Computed values

MoSiSe4 (space group P-3m1) by vdW-DF-cx → magnetic moment per formula unit 0.00 μB
Zr3O4 (zirconium oxide) (space group I-43d) by PBE → magnetic moment per formula unit 0.00 μB
Gd3GaO (space group Pm-3m) by r2SCAN (remark: other calculations of this phase find no net moment) → magnetic moment per formula unit 22.35 μB
Fe3Pt12Al intermetallic (space group P4/mmm) by r2SCAN (remark: other calculations of this phase find no net moment) → magnetic moment per formula unit 5.10 μB
BaSc2(SeO3)4 (space group P-1) by r2SCAN+rVV10 → magnetic moment per formula unit 0.00 μB
LiAlC (space group F-43m) by r2SCAN → magnetic moment per formula unit 0.00 μB
ZnWO4 (space group P2/c) by HSE06 → magnetic moment per formula unit 0.00 μB
GdNi2Ge2 (gadolinium nickel germanide) (space group I4/mmm) by r2SCAN → magnetic moment per formula unit 0.00 μB